First-principles data

LiNOZr (Pmmn) by hybrid DFT (HSE06) => calculated direct band gap 2.935 eV
Au2Mg3Sc2Zn (P-4m2) by SevenNet-l3i5 (machine-learned potential) => wavenumber of the lowest-lying optical phonon at the Brillouin zone centre (negative if imaginary) 14.30 1/cm
IrMoO6 (Pn-3) by r2SCAN+U => magnetization M 0.0 Bohr magnetons per atom
Zr2Pd3Zn (P4mm) by DFT (r2SCAN) => imaginary part of the interband dielectric function at 3 eV 15, imaginary part of the interband dielectric function at 5 eV 13
CuNbO5Ti (P21) by hybrid DFT (HSE06) => calculated Eg^dir 2.65 eV, calculated Eg (with SOC) 2.50 eV, mass per unit volume 4.27 g/cm³, E_compound − E_competing phases 11 meV/atom
SnV3(100) slab (Pm-3n), top layer V, then V2Sn by DFT (r2SCAN) => vacuum work function 3.6 eV
Cl6KNpPb (P-31c) by r2SCAN+rVV10 => heat of formation -2.1 eV atom⁻¹
BaBi4Mg2Sr (I4mm) by r2SCAN+rVV10 => Mg–Bi nearest-neighbor distance 2.95 angstrom, nearest-neighbour Bi–Bi distance 3.28 angstrom, Sr–Bi nearest-neighbor distance 3.51 angstrom, Ba–Bi nearest-neighbor distance 3.64 angstrom
strontium dithionate (R3), freestanding sheet, thickness of 3 layers by N12-SX (remark: doubtful: the cells may differ in a second way, such as a distortion that only some of them made, so their differences needn't come from the stated change) => calculated direct band gap 7.500 eV
Rb2GaCrF6 (Fm-3m) by r2SCAN+U shifted to the HSE06 gap => long-wavelength refractive index 1.66, electronic contribution to the dielectric constant 2.76, RI at 589 nm 1.70, Abbe no. 22, direct absorption edge (α = 1 μm⁻¹) 4.51 eV, calculated absorption edge offset above Eg 0.00 eV
Cu3K3P2 (R-3m) by DFT (r2SCAN) => electronic contribution to the dielectric constant 6.74, lattice contribution to the permittivity ε_latt 4.21, n 2.60, refractive index anisotropy (Δn) 0.499, optical reflectivity at photon energies below Eg 0.197, electronic polarizability αe 29.0 Å³ per formula unit
W2B (I4/mcm), W 4f7/2 core level by hybrid DFT (HSE06) => electron binding energy with the Fermi level taken as zero 31.22 eV
hcp argon by r2SCAN+rVV10 shifted to the HSE06 gap => direct absorption edge (α = 1 μm⁻¹) 10.41 eV, calculated absorption edge offset above Eg 0.00 eV, direct absorption edge (α = 10 μm⁻¹) 10.91 eV, absorption coefficient at 589 nm from direct transitions 0.00 per μm, η_max of an ideal 0.5 μm thick solar cell (direct transitions only) 0.0 %
chalcopyrite-ordered As2GaIn by r2SCAN+rVV10 => electron eff. mass (ab plane) 0.039 mₑ, electron effective mass along c 0.038 mₑ
Be2CaN2(100) slab (I4/mcm), 11.1 Å slab by hybrid DFT (HSE06) => calculated bandgap 3.2 eV
Bi2NaO6Os (R3) by DFT (r2SCAN) => convex hull distance ΔE_hull 35 meV/atom, cohesion energy 4.41 eV atom⁻¹, mass per unit volume 8.79 g/cm³, formation energy per atom including spin-orbit coupling -1.237 eV atom⁻¹
C22H18CuN10O14S4(1-10) slab (P-1), top layer O, then a half-occupied layer of O2N2H2, H, C2O and N by r2SCAN+rVV10 => tensile surface stress τ averaged over in-plane directions 0.1 N/m
MgO6Y2Zr (P21/c) by DFT (r2SCAN) => static dielectric constant 23
I2SSr2 (P-3m1) by PET-OMAD-S+D3(BJ) (machine-learned potential) (remark: without LO-TO splitting) => highest optical phonon frequency at Γ 223 1/cm
O10Sn3Ti2 (Cmm2), electron carriers by HSE06 + SOC => thermopower at 600 K for a doping level of 1e+18 cm⁻³ -607 μV/K, thermopower at 600 K for a doping level of 1e+19 cm⁻³ -410 μV/K, thermopower at 600 K for a doping level of 1e+20 cm⁻³ -218 μV/K, thermopower at 600 K for a doping level of 1e+21 cm⁻³ -79 μV/K
antifluorite sodium polonide by hybrid DFT (HSE06) => calculated bandgap 2.0 eV
AlRuSe6Sr2 (Fm-3m) by PBEsol+DMFT => highest long-lived on-site d-electron moment in the paramagnetic (PM) phase 0.558 μ_B, instantaneous d-shell moment (maximum over sites) 1.519 μ_B, quasi-particle mass in units of the bare band mass 1.200
AsBBaO5(10-10) slab (P3121), top layer O, then O and BaAs by DFT (r2SCAN) => outward displacement of the outermost O atoms relative to the slab centre -0.12 angstrom
BeCl3Cs (C2/m) by r2SCAN+rVV10 => atomic volume 27 Å3/atom
hafnium titanate (P2/c), Dy dopant on a Hf site (DyHf) by r2SCAN with HSE06 band edges => no-phonon line energy for electron trapping by the defect in charge state 0 4.21 eV, relaxation energy for electron capture in charge state 0 0.97 eV, average vibrational quantum for electron capture by a centre of charge 0 58 meV, lower bound on the electron–phonon coupling strength (Huang–Rhys S) for electron capture at defect charge 0 16.7, classical NMP barrier (e⁻ capture, initial charge state 0) 2.69 eV, vertical emission energy for radiative electron capture by the 0 state 3.23 eV
LaSn3Ti (P63/mmc) by DFT (r2SCAN) => n(Sn 5s) per atom summed over filled states 1.4, DOS-weighted average of E − EF over occupied Sn 5s states -7.69 eV, n(Sn 5p) per atom summed over filled states 2.7, DOS-weighted average of E − EF over occupied Sn 5p states -2.76 eV
KO2Tl (R-3m), p-type conduction by HSE06 + SOC => thermopower at 300 K for a doping level of 1e+18 cm⁻³ 741 μV/K, thermopower at 300 K for a doping level of 1e+19 cm⁻³ 544 μV/K, thermopower at 300 K for a doping level of 1e+20 cm⁻³ 356 μV/K, thermopower at 300 K for a doping level of 1e+21 cm⁻³ 193 μV/K
barium oxychloride (P63mc) by r2SCAN+rVV10 => convex hull distance ΔE_hull 0.0 meV/atom, cohesion energy 4.84 eV atom⁻¹, mass per unit volume 4.01 g/cm³; vs experiment: density 3.98 g/cm³ (single crystal, directly measured density, direct density measurement)
BaGe2Ir3 (P6/mmm) by DFT (r2SCAN) => n(Ba 5p) per atom summed over filled states 6.0, DOS-weighted average of E − EF over occupied Ba 5p states -12.91 eV, n(Ir 5d) per atom summed over filled states 8.2, DOS-weighted average of E − EF over occupied Ir 5d states -2.68 eV, n(Ge 4s) per atom summed over filled states 1.4, DOS-weighted average of E − EF over occupied Ge 4s states -9.78 eV
AgIn5Se8 (P-42m), Se on the In site (SeIn), 4m site (0, 0.5, 0.25), most favorable growth conditions for the defect by r2SCAN+rVV10 with HSE06 band edges => charge-state +1 formation energy (EF at the VB maximum) 1.00 eV, charge-state 0 formation energy (EF at the VB maximum) 1.35 eV, charge-state -1 formation energy (EF at the VB maximum) 2.09 eV
Rb4ThMo4O16 (C2/c), Ho on Th's site by r2SCAN with HSE06 band edges => number of unpaired non-4f electrons (q = +1) 0.00, number of unpaired non-4f electrons (q = 0) 1, number of unpaired non-4f electrons (q = -1) 0.00
O4Pt2Th (I41/a) by DFT (r2SCAN) => magnetization M 0.0 Bohr magnetons per atom